First-principles data

Fe6H (space group C2/m) by r²SCAN => density 7.70 g/cc, energy relative to competing phases 9 meV atom⁻¹, cohesion energy 4.32 eV atom⁻¹, DOS at E<sub>F</sub> 0.58 per eV per atom
LaAt<sub>3</sub> (space group Cmcm) by r²SCAN+rVV10 => CBM effective mass 1.40 m_0
RhPdSb4 (space group P21/c) by r²SCAN => N(E<sub>F</sub>) including spin-orbit coupling 0.47 per eV per atom
Ga<sub>4</sub>Al<sub>4</sub>P<sub>5</sub>As<sub>3</sub> (space group Pmm2) by GGA-PBEsol (remark: doubtful) => CBM effective mass 0.25 m_0
Cd(HF)(AsF<sub>6</sub>)<sub>2</sub> (space group P2<sub>1</sub>/c), indium atom occupying a cadmium lattice site (In<sub>Cd</sub>), in the growth environment that most promotes this defect by r²SCAN with HSE06 band edges => defect formation enthalpy with the Fermi energy at midgap -0.35 eV
BaTa<sub>2</sub>F<sub>12</sub> (space group P1) by r²SCAN (remark: signs depend on the cell's orientation) => piezoelectric stress coefficient e<sub>21</sub> 0.03 C/m2, piezoelectric stress coefficient e<sub>22</sub> 0.07 C/m2, piezoelectric stress coefficient e<sub>23</sub> -0.17 C/m2, piezoelectric stress coefficient e<sub>24</sub> -0.03 C/m2, piezoelectric stress coefficient e<sub>25</sub> -0.10 C/m2, piezoelectric stress coefficient e<sub>26</sub> -0.06 C/m2
Y<sub>2</sub>Ta<sub>2</sub>C<sub>3</sub> (space group C2/m) by r²SCAN => ρλ along the worst axis 32.5 ×10⁻¹⁶ Ω m²
Ca<sub>3</sub>Ag<sub>2</sub>Zn<sub>4</sub> (space group C2/m) by r²SCAN => ε′(633 nm) -13, Im(ε) at 633 nm 7.2
MgHfSb<sub>2</sub>F<sub>12</sub> (space group P3) by rev-vdW-DF2 => density 4.41 g/cc, energy relative to competing phases 46 meV atom⁻¹
Zr2Co (space group I4/mcm) by r²SCAN => N(E<sub>F</sub>) 0.85 per eV per atom
Ba<sub>2</sub>Zn<sub>15</sub>Ga<sub>2</sub> (space group R-3m) by r²SCAN => ρλ along the worst axis 34.1 ×10⁻¹⁶ Ω m²
Ra2CrNpO6 (space group Fm-3m) by r²SCAN+U => NN Cr–O separation 2.04 Å, NN Np–O separation 2.16 Å, NN Ra–O separation 2.97 Å